DFT results

r²SCAN+U gives Li4Be3V3O12Cl (space group P-43n) a static relative permittivity of 6. r²SCAN predicts that tetragonal PbAgTeF (space group #129) (at 6 GPa) has a static relative permittivity of 40. r²SCAN+D3(BJ)-ATM gives hexagonal ZnBaBO3F (space group #174) a static relative permittivity of 10. r²SCAN predicts that rhombohedral Lu2C3N6 (space group #167) has a static relative permittivity of 8.